Calculated properties

Within r²SCAN, C14 Mn2Ta (remark: other calculations of this phase find no net moment) is found to have a net magnetic moment of 2.36 μB per formula unit.
Within HSE06, γ-tellurium dioxide [#19] is found to have a net magnetic moment of 0.00 μB per formula unit.
Within B3LYP, B1 cesium fluoride is found to have a net magnetic moment of 0.00 μB per formula unit.
Within PBE+U, Li3Ni2NbO6 [C2/m] is found to have a net magnetic moment of 0.00 μB per formula unit.
Ge2N3Ti4 [#166] was studied in r²SCAN, where its net magnetic moment equals 0.00 μB per formula unit.
F5PZn4 [#1] was studied in r²SCAN+rVV10, where its net magnetic moment equals 0.00 μB per formula unit.
Within r²SCAN, CdBeS2 [Pna21] is found to have a net magnetic moment of 0.00 μB per formula unit.
Within r²SCAN+rVV10, AgAsBaS3 [#14] is found to have a net magnetic moment of 0.00 μB per formula unit.